First-principles data

When trigonal CsNaSeF₆ (space group P312) is calculated with HSE06+BSE, the binding energy E_b of the lowest-energy direct exciton is 2.447 eV, the photon energy of the first optically allowed exciton resonance is 3.415 eV and the refractive index at 589 nm including excitonic effects is 1.630. We ran HSE06+BSE on Rb2K2AuBr2Cl (space group P2/m) and found that its binding energy E_b of the lowest-energy direct exciton is 1.643 eV and its photon energy of the first optically allowed exciton resonance is 2.101 eV.